DFT results

* CaGa2PdSi (space group Imm2, orthorhombic): LDA calculated band gap 0.00 eV
* Cu2Hf3Ir (space group P-3m1, trigonal): r²SCAN unscreened Drude plasma energy 3.04 eV, lowest unscreened intraband plasma energy over electric-field directions 2.89 eV, lowest plasmon energy 14.56 eV, quasi-static Q_LSPR (−ε1/ε2) at 633 nm 0.47, solar absorptance of an opaque sample 41 %, luminous transmittance of a 10 nm thick film 32 %
* CdCu2S3SeSi (space group Cm, monoclinic), substitutional indium impurity at the cadmium site (In_Cd): DD-RSH-CAM (+1/0) defect level above the top of the valence band 2.09 eV, (+1/0) defect level below the bottom of the conduction band 0.58 eV, (0/-1) defect level above the top of the valence band 2.22 eV, (0/-1) defect level below the bottom of the conduction band 0.44 eV
* Ag3F5 (space group C2/m, monoclinic): r²SCAN C46 -3.4 GPa
* Au3In3Pd2 (space group P-62m, hexagonal): r²SCAN volume per atom 18.5 Å³/atom
* CoCuScSi2 (space group I-4m2, tetragonal): r²SCAN Sc-3d N(EF) per eV per Sc atom 0.50, Co-3d N(EF) per eV per Co atom 0.45, Cu-3d N(EF) per eV per Cu atom 0.071, Si-3p N(EF) per eV per Si atom 0.17
* Ga6PdRu5 (space group Immm, orthorhombic): r²SCAN reflectance at 450 nm 43 %, reflectance at 550 nm 44 %, reflectance at 633 nm 38 %, reflectance at 650 nm 38 %
* PdGa contact to SiGe(110): r²SCAN interfacial energy σ 0.86 J/m2